Q: What does r2SCAN+rVV10 give for ZrCl₂ (2L) (remark: this method failed a lab check: normal stiffness)?
A: The normal stiffness Kn is 58.7 GPa/nm.

Task: estimate the r2SCAN+rVV10 result for SrThBr₆ (2L) (remark: this method failed a lab check: normal stiffness).
Answer: normal stiffness Kn 107.7 GPa/nm

Task: estimate the r2SCAN+rVV10 result for bilayer LuSe3.
Answer: normal stiffness Kn 64.7 GPa/nm, shear-mode force constant per unit area 15.1 GPa/nm and vertical gap between the layers' outermost atomic centres 3.53 Å

Task: estimate the r2SCAN+rVV10 result for LaOBr (2L) (remark: this method failed a lab check: normal stiffness).
Answer: normal stiffness Kn 56.0 GPa/nm